| Compound | Space group | Functional | Result |
|---|---|---|---|
| Cs2Y2Hg2Se5S | Amm2 | DFT-r2SCAN | volume of the unit cell 752.0 Å³; number of formula units Z 2; volume per atom 31.34 Å³ |
| Mg3HgS3Se | Cm | DFT-PBEsol | unit-cell volume 385.2 Å³; number of formula units Z 2 |
| BaLaMnO4 | I4mm | PET-OMat-S (machine-learned potential) | unit cell volume 209.6 Å³; number of formula units Z 2 |
| Pb4H6Cl10Si4 | P-1 | r²SCAN+D3(BJ) | unit cell volume 615.7 Å³; number of formula units Z 1 |
| L12 PtAu3 | Pm-3m | r²SCAN+SOC | unit cell volume (Z = 1) 67.43 Å³ |
| SrAg3Al2 | P6/mmm | MACE-MPA-0 (machine-learned potential) | volume of the conventional unit cell (6 atoms) 128.6 Å³; volume per atom 21.44 Å³ |
| Yb | Fm-3m | B3LYP | unit cell volume (4 atoms) 167.8 Å³ |
| ZnB12O14(OH)10 | P21/c | DFT-PBE | volume of the conventional unit cell 877.0 Å³; number of formula units Z 2 |